Computed values

monoclinic F5LuMn (space group C2/c, No. 15) / r2SCAN+U / n(Lu 5d) per atom summed over filled states 1.0 / band center ε_5d − E_VBM of occupied Lu states -4.79 eV / n(Lu 4f) per atom summed over filled states 14 / band center ε_4f − E_VBM of occupied Lu states -2.37 eV / n(Mn 3d) per atom summed over filled states 5.1 / band center ε_3d − E_VBM of occupied Mn states -1.74 eV
orthorhombic BiCTi2 (space group Pmmn, No. 59) / r2SCAN+rVV10 / density of states at the Fermi level with spin-orbit coupling 0.37 per eV per atom
orthorhombic AgCuLa2 (space group Amm2, No. 38) / LDA / calculated E_gap 0.00 eV
orthorhombic GeLaPt2 (space group Pnma, No. 62) / r2SCAN / n(Ge 4s) per atom summed over filled states 1.4 / DOS-weighted average of E − EF over occupied Ge 4s states -9.52 eV / n(Ge 4p) per atom summed over filled states 2.8 / DOS-weighted average of E − EF over occupied Ge 4p states -3.96 eV
trigonal BiCl6MnRb (space group P-31c, No. 163) / r2SCAN+U+rVV10 / effective mass of holes in the a–b plane 16 m_0 / c-axis hole effective mass 35 m_0
tetragonal GaMoO4 (space group I41md, No. 109) / r2SCAN+U / maximum on-site magnetic moment 0.54 μB / μ_0M_s 0.00 T / magnetic energy difference ΔE = E_other − EFM (lowest-energy other order) -9 meV per magnetic atom
monoclinic Ba4Cu2OS5 (space group C2/m, No. 12) / PBEsol+DMFT / largest lasting magnetic moment of any d shell in the paramagnetic regime 0.011 μB / max. d-shell μ_inst 0.499 μB
SrBi2Cu2O4Se2 (space group I4/mmm) / r2SCAN+rVV10 / Vzz(O) 8.42 ×10²¹ V/m² / O-site field-gradient asymmetry parameter 0.86 / O quadrupolar coupling constant CQ (absolute value) 5.21 MHz / frequency of the uppermost O NQR line 1.41 MHz / Vzz(Se) -13.1 ×10²¹ V/m² / Se-site field-gradient asymmetry parameter 0.00
monoclinic Ce8S17V (space group C2/m, No. 12) / r2SCAN / ΔE_hull 20 meV/atom / crystal binding energy relative to isolated atoms 5.34 eV/atom / calculated density 4.84 g cm⁻³
monoclinic CCl2Hg2N2 (space group P21/c, No. 14) / r2SCAN / average electron effective mass 0.65 m_0
rhombohedral ErKO2 (space group R-3m, No. 166), at 300 K / r2SCAN / κ-weighted median phonon group velocity for transport along the least conductive direction 2.2 km s⁻¹ / median τph (heat carriers, lowest-κ direction) 16 ps
Hf2CoB2 (space group P4/mbm) / r2SCAN / μ_Co 1.50 μB
wurtzite-stannite CdCu2S4Si, In_Cd / DD-RSH-CAM / (+1/0) thermodynamic transition level above the valence band edge 2.16 eV / (+1/0) thermodynamic transition level below the conduction band edge 0.84 eV / (0/−1) thermodynamic transition level above the valence band edge 2.26 eV / (0/−1) thermodynamic transition level below the conduction band edge 0.74 eV
Tl5PaS6 (space group C2/m) / r2SCAN+rVV10 / volume-normalized absorption cross section of a small nanosphere in water (400–700 nm) 8.3 μm²/μm³ / volume-normalized absorption cross section of a small nanosphere in water (700–1350 nm) 4.8 μm²/μm³
Ti2W2C3 (space group C2/m), (010) surface, 7.6 Å film / r2SCAN+SOC / vacuum work function 3.65 eV
tetragonal AgAl2Cu4 (space group I4/mmm, No. 139) / HSE06 / calculated E_gap 0.00 eV
Cl6Cu2Sn, neutral V_Cu in a sheet, 36-atom cell / HSE12s / calculated widest band gap in the vicinity of the Fermi level 1.261 eV / calculated HOMO-LUMO gap 0.804 eV / total spin magnetic moment of the cell 1 μB / largest local spin magnetic moment μ_spin 0.801 μB
(110)-oriented half-Heusler LiMgN surface, 7.0 Å film / HSE06 / mean nearest-neighbour distance 2.073 Å / film thickness t from the outermost nuclear positions 5.830 Å / separation of the closest pair of atoms 2.051 Å
monoclinic MoRe2S5Te (space group Cm, No. 8) / rev-vdW-DF2 / E_f -0.55 eV/atom
monoclinic BK2NaO3 (space group C2, No. 5) / HSE06 / calculated E_gap 4.60 eV
orthorhombic AgCaPaS4 (space group Imma, No. 74) / r2SCAN+rVV10 / Vzz(Pa) 21.7 ×10²¹ V/m² / Pa-site field-gradient asymmetry parameter 0.55
trigonal GeO6WZn (space group P-31c, No. 163) / PBEsol / bulk modulus K 217 GPa
Ba0.514Sr0.486O2 (space group I4/mmm, No. 139), random-alloy phase / HSE06 / calculated electronic band gap Eg with SOC included 4.42 eV / calculated Eg bowing factor -0.76 eV
tetragonal F2Sr2Te (space group I4/mmm, No. 139) / r2SCAN / effective mass of holes in the a–b plane 0.44 m_0